Simulation summary

Q: What does PBE give for rhombohedral Na3BiO3 (R-3)?
A: The unit cell volume (hexagonal axes) is 858.5 Å³ and the number of formula units Z is 6.

Task: estimate the r²SCAN result for monoclinic NbIr2B2 (Cc).
Answer: unit cell volume 230.8 Å³ and number of atoms in the cell 20

Q: What does r²SCAN give for rhombohedral YPt2Zn (R-3m)?
A: The unit cell volume (hexagonal axes, Z = 3) is 226.3 Å³.

Q: What does PBEsol give for monoclinic ZnHfS2O (Cc)?
A: The unit cell volume (20 atoms) is 342.0 Å³ and the volume per atom is 17.10 Å³.

Task: estimate the bond-order (force field) result for zinc blende CdTe.
Answer: unit cell volume 272.7 Å³ and number of formula units Z 4

Task: estimate the r²SCAN result for tetragonal Ni15RhGe4 (P4/mmm).
Answer: unit cell volume (Z = 1) 223.0 Å³ and volume per atom 11.15 Å³

Task: estimate the BEEF-vdW result for hexagonal NaSrSb (P-62m).
Answer: unit cell volume (Z = 3) 296.3 Å³ and volume per atom 32.92 Å³

Task: estimate the revPBE+D3 result for cubic LiCu3TiS4 (P-43m).
Answer: unit cell volume (Z = 1) 153.4 Å³

Task: estimate the PBEsol result for Y2GaP (C2/m).
Answer: unit cell volume (Z = 2) 187.0 Å³

Q: What does r²SCAN give for ZrNbC2 (I41/amd)?
A: The unit cell volume (Z = 4) is 193.3 Å³.

Q: What does PET-OMat-S (machine-learned potential) give for monoclinic Na3In2CoO6 (C2/m)?
A: The unit cell volume is 285.2 Å³, the number of formula units Z is 2 and the volume per atom is 11.88 Å³.

Task: estimate the MACE-MPA-0 (machine-learned potential) result for rhombohedral In2Ga2PSb3 (R3m).
Answer: unit cell volume (hexagonal axes) 730.5 Å³ and number of atoms in the cell 24

Task: estimate the r²SCAN+U result for orthorhombic CoFeSb4O12 (Cmmm).
Answer: unit cell volume (Z = 2) 409.7 Å³

Task: estimate the MACE-MPA-0 (machine-learned potential) result for 3C-SiC (F-43m).
Answer: unit cell volume 84.40 Å³ and number of atoms in the cell 8

Task: estimate the r²SCAN+rVV10 result for CsAs3O5 (P21/c).
Answer: unit cell volume (Z = 4) 692.6 Å³

Q: What does r²SCAN give for orthorhombic EuAl2S4 (Fddd)?
A: The unit cell volume (Z = 32) is 5121 Å³.

Q: What does MACE-MPA-0 (machine-learned potential) give for tetragonal In2GaN3 (I4/mmm)?
A: The unit cell volume is 144.0 Å³ and the number of formula units Z is 2.

Q: What does r²SCAN+rVV10 give for CsMnWCl7 (P42/mmc)?
A: The unit cell volume (20 atoms) is 519.0 Å³.

Task: estimate the r²SCAN result for thiospinel CuIr2S4 (Fd-3m).
Answer: unit cell volume (56 atoms) 957.6 Å³ and volume per atom 17.10 Å³

Q: What does PBE give for B2 TiRu (Pm-3m)?
A: The unit cell volume is 29.40 Å³ and the number of formula units Z is 1.

Q: What does LDA give for monoclinic In2GaAlAs2P2 (Cm)?
A: The unit cell volume is 379.9 Å³, the number of atoms in the cell is 16 and the volume per atom is 23.75 Å³.

Task: estimate the r²SCAN result for monoclinic Ce2NpZrN6 (P21/c).
Answer: unit cell volume 277.2 Å³, number of atoms in the cell 20 and volume per atom 13.86 Å³

Q: What does HSE06 give for tetragonal CaLa2SnN (P4/mmm)?
A: The unit cell volume is 127.9 Å³ and the number of atoms in the cell is 5.

Q: What does r²SCAN give for rhombohedral LuZrAl2 (R3m)?
A: The unit cell volume (hexagonal axes) is 1211 Å³, the number of formula units Z is 15 and the volume per atom is 20.18 Å³.